First-principles data

DFT (r2SCAN) predicts that CaPdRhGeP in C2 has a calculated density of 6.835 g/cm3, an average nearest-neighbor distance of 2.549 Å, an average distance between Rh and its 4 nearest neighbours of 2.453 Å and an average distance between Pd and its 4 nearest neighbours of 2.453 Å.
DFT (r2SCAN) gives Zn$_2$Sn$_2$As$_3$N in C2 a calculated density of 5.81 g/cm3, an E$_{compound}$ − E$_{competing}$ phases of 92 meV/atom, an atomization energy per atom of 2.98 eV atom⁻¹ and a density of states at the Fermi level of 0.00 per eV per atom.
DFT (r2SCAN) predicts that ordered ZrSi$_{0.5}$Ge$_{0.5}$O$_4$ in I$\bar{4}$m2 has a calculated density of 4.994 g/cm3, an average nearest-neighbor distance of 1.760 Å, a lattice parameter a of 6.675 Å, a lattice parameter c of 6.137 Å and an avg. NN distance at the Zr site (8 neighbors) of 2.214 Å.
r2SCAN+rVV10 gives amorphous 22SiO$_2$-78TeO$_2$ (mol%) (remark: a learned potential made the glass) a mass density (ρ) of 5.012 g/cm3, an E-modulus of 51.847 GPa, an average number of nearest neighbors per cation of 4.075, an average bond length of 1.894 Å and an energy of formation of -1.481 eV atom⁻¹.
r2SCAN+U gives ZnCrF$_4$ in P2$_1$/c a calculated density of 4.39 g/cm3 and an E$_{compound}$ − E$_{competing}$ phases of 46 meV/atom.
r2SCAN+rVV10 gives amorphous Hf63Ta37 oxide (remark: a learned potential made the glass) a mass density (ρ) of 8.937 g/cm3, an E-modulus of 136.321 GPa, an average number of nearest neighbors per cation of 6.286, an average bond length of 2.065 Å and an energy of formation of -3.452 eV atom⁻¹.
r2SCAN+rVV10 predicts that amorphous 91.3HfO$_2$-8.7La$_2$O$_3$ (mol%) (remark: a learned potential made the glass) has a mass density (ρ) of 8.850 g/cm3, an E-modulus of 140.373 GPa, an average number of nearest neighbors per cation of 6.507, an average bond length of 2.178 Å and an energy of formation of -3.754 eV atom⁻¹.
DFT (r2SCAN) gives MgGa$_6$Sn in P4/mmm (remark: elastically unstable) a calculated density of 6.06 g/cm3.
r2SCAN+rVV10 gives ScNiAg$_3$Bi$_3$ in Amm2 a calculated density of 9.75 g/cm3, an E$_{compound}$ − E$_{competing}$ phases of 48 meV/atom, an atomization energy per atom of 3.50 eV atom⁻¹ and a density of states at the Fermi level of 0.21 per eV per atom.
r2SCAN+U predicts that FeCrO(PO$_4$) in Pnma has a calculated density of 4.17 g/cm3 and an E$_{compound}$ − E$_{competing}$ phases of 8 meV/atom.
r2SCAN+rVV10 gives Sb$_3$AsS$_6$ in Pmc2$_1$ a calculated density of 4.38 g/cm3, an E$_{compound}$ − E$_{competing}$ phases of 20 meV/atom and an atomization energy per atom of 3.25 eV atom⁻¹.
DFT (r2SCAN) gives Cu$_2$Ge$_2$O$_5$ in Pnma a calculated density of 4.03 g/cm3 and an atomization energy per atom of 4.55 eV atom⁻¹.
r2SCAN+U gives SrY$_2$NiO$_5$ in Pnma a calculated density of 5.63 g/cm3 and an E$_{compound}$ − E$_{competing}$ phases of 37 meV/atom.
DFT (r2SCAN) gives WFe$_2$Zn in Fm$\bar{3}$m a calculated density of 11.57 g/cm3, an E$_{compound}$ − E$_{competing}$ phases of 134 meV/atom, an atomization energy per atom of 4.57 eV atom⁻¹ and a density of states at the Fermi level of 0.28 per eV per atom.
DFT (r2SCAN) predicts that Ho$_4$GaS$_3$ in Pm$\bar{3}$m has a calculated density of 7.93 g/cm3, an E$_{compound}$ − E$_{competing}$ phases of -4 meV/atom and a density of states at the Fermi level of 0.23 per eV per atom.
r2SCAN+rVV10 gives amorphous 87TiO$_2$-9Nb$_2$O$_5$-4Ta$_2$O$_5$ (mol%) (remark: a learned potential made the glass) a mass density (ρ) of 4.400 g/cm3, an E-modulus of 113.364 GPa, an average number of nearest neighbors per cation of 5.648, an average bond length of 1.951 Å and an energy of formation of -3.183 eV atom⁻¹.
DFT (r2SCAN) gives Ti$_2$Cr$_3$Si in P6$_3$/mmc a calculated density of 5.86 g/cm3, an E$_{compound}$ − E$_{competing}$ phases of 140 meV/atom, an atomization energy per atom of 4.30 eV atom⁻¹ and a density of states at the Fermi level of 0.89 per eV per atom.
DFT (r2SCAN) gives HfIrCuSn in F-43m (remark: elastically unstable) a calculated density of 13.8 g/cm3.
hybrid DFT (HSE06) predicts that ordered Sr$_{0.5}$Ca$_{0.5}$F$_2$ in P4/nmm (periodic 2/2 multilayer) has a calculated density of 3.765 g/cm3, an average nearest-neighbor distance of 2.431 Å, a lattice parameter a of 3.982 Å, a lattice parameter c of 11.33 Å, an average distance between Ca and its 8 nearest neighbours of 2.405 Å and an average distance between Sr and its 8 nearest neighbours of 2.483 Å.
hybrid DFT (HSE06) gives ordered Cd$_{0.5}$Zn$_{0.5}$Te in Pmm2 a calculated density of 5.607 g/cm3 and an average nearest-neighbor distance of 2.717 Å.
DFT (r2SCAN) gives LaTiN2 in P4/nmm a calculated density of 6.21 g/cm3, an atomization energy per atom of 6.23 eV atom⁻¹ and a density of states at the Fermi level of 0.331 per eV per atom.
DFT (r2SCAN) gives MgPdF$_6$ in R$\bar{3}$ a calculated density of 4.23 g/cm3, an E$_{compound}$ − E$_{competing}$ phases of -69 meV/atom and an atomization energy per atom of 3.74 eV atom⁻¹. Measurements on MgPdF6 (R-3) find a density of 4.21 g/cm³ (LiSbF6 type, X-ray).
r2SCAN+rVV10 predicts that amorphous La51Hf39Zr10 oxynitride with 10% N (remark: a learned potential made the glass) has a mass density (ρ) of 7.263 g/cm3, an E-modulus of 99.515 GPa, an average number of nearest neighbors per cation of 6.357, an average bond length of 2.320 Å and an energy of formation of -3.516 eV atom⁻¹.
DFT (r2SCAN) gives MnFe$_7$ in Im$\bar{3}$m a calculated density of 7.64 g/cm3, an E$_{compound}$ − E$_{competing}$ phases of 64 meV/atom, an atomization energy per atom of 4.42 eV atom⁻¹ and a density of states at the Fermi level of 0.59 per eV per atom.
DFT (r2SCAN) gives AgAuSe$_2$ in P4$_2$/mmc a calculated density of 7.58 g/cm3, an E$_{compound}$ − E$_{competing}$ phases of 79 meV/atom, an atomization energy per atom of 2.89 eV atom⁻¹ and a density of states at the Fermi level of 0.36 per eV per atom.
r2SCAN+U+rVV10 predicts that NiV2O6 in C2/c has a calculated density of 4.02 g/cm3 and an E$_{compound}$ − E$_{competing}$ phases of 117 meV/atom.
r2SCAN+rVV10 gives Ca$_2$(O$_2$)F$_2$ in P$\bar{1}$ a calculated density of 3.24 g/cm3, an E$_{compound}$ − E$_{competing}$ phases of 26 meV/atom and an atomization energy per atom of 5.22 eV atom⁻¹.
DFT (r2SCAN) gives silicon(IV) oxide in I$\bar{4}$ a calculated density of 2.37 g/cm3 and an E$_{compound}$ − E$_{competing}$ phases of 26 meV/atom. In experiments on SiO2 (amorphous, fused quartz), the density is 2.2 g/cm³ (298 K).
a learned potential gives a-Si$_{0.5}$Mg$_{0.31}$Ti$_{0.1}$Y$_{0.09}$O$_{0.964}$N$_{0.454}$ a mass density (ρ) of 3.109 g/cm3, a total atomic number density of 80.601 atoms/nm³ and a coordination number averaged over all cations of 4.574.
DFT (r2SCAN) gives Ca$_4$CuO$_5$ in I4/m a calculated density of 3.885 g/cm3, an average nearest-neighbor distance of 2.237 Å and an avg. NN distance at the Cu site (6 neighbors) of 2.268 Å.
DFT (r2SCAN) predicts that ScAuIn in F-43m has a calculated density of 8.611 g/cm3, an average nearest-neighbor distance of 2.816 Å, a lattice parameter a of 6.504 Å and an avg. NN distance at the Sc site (4 neighbors) of 2.816 Å.
DFT (r2SCAN) predicts that amorphous W$_{59}$Ir$_{31}$Al$_{10}$ alloy (remark: a learned potential made the glass) has a mass density (ρ) of 18.06 g/cm3, a mean number of nearest neighbours of 12.3, an average bond length of 2.817 Å and an energy of formation of 0.0438 eV atom⁻¹.